zinc-blende CdTe; r²SCAN; conventional cell volume (8 atoms): 282.0 Å³; volume per atom: 35.25 Å³
Ca5Rh14B10 [Fmmm]; r²SCAN; conventional cell volume (Z = 4): 1534 Å³; volume per atom: 13.22 Å³
CsCl-type LiHg [Pm-3m]; PET-OMAD-S (machine-learned potential); conventional cell volume: 34.41 Å³; number of formula units Z: 1
Cu48GaSn15 [Fmm2]; r²SCAN; conventional cell volume (256 atoms): 3566 Å³